Simulation summary

At the phonons alone in r2SCAN, at 300 K level, Ca2Zn7Ga (P-4m2) shows a r2SCAN electron mean free path at 300 K, including any spin-orbit correction of 7.0 nm and an intrinsic (phonon-limited) resistivity ρ at 300 K of 15.67 μΩ·cm.
At the phonons alone in r2SCAN, at 300 K level, Li3MgGa2 (P63/mmc) shows a r2SCAN electron mean free path at 300 K, including any spin-orbit correction of 5.9 nm and a ρ_ph(300 K) from r2SCAN with any SOC correction of 30.09 μΩ·cm.